Task: estimate the r²SCAN result for CoPd11Si4 (cobalt palladium silicide) (space group Pm, #6).
Answer: largest local moment 1.78 Bohr magnetons, saturation magnetic polarisation Js 0.00 T, abs((N_↑ − N_↓)/(N_↑ + N_↓)) at EF 0.00 % and energy of the lowest non-ferromagnetic order relative to the ferromagnetic state -31 meV per magnetic atom

Task: estimate the r2SCAN+U result for Mn4AlF15 (space group C2/c).
Answer: largest local moment 3.29 Bohr magnetons, saturation magnetic polarisation Js 0.77 T and energy of the lowest non-ferromagnetic order relative to the ferromagnetic state 5 meV per magnetic atom

Q: What does r2SCANh give for K2NaCr3H12 (potassium sodium chromium hydride) (space group C2/c, #15)?
A: The largest local moment is 2.14 Bohr magnetons, the saturation magnetic polarisation Js is 0.00 T and the energy of the lowest non-ferromagnetic order relative to the ferromagnetic state is -88 meV per magnetic atom.

Task: estimate the r2SCAN+U result for CoF3 (cobalt fluoride) (space group C2/c, #15).
Answer: largest local moment 3.10 Bohr magnetons, saturation magnetic polarisation Js 0.00 T and energy of the lowest non-ferromagnetic order relative to the ferromagnetic state -129.1 meV per magnetic atom
When CoF3 (R-3c) is measured, the ordered moment is 4.4 μB (for Co, 4.2 K).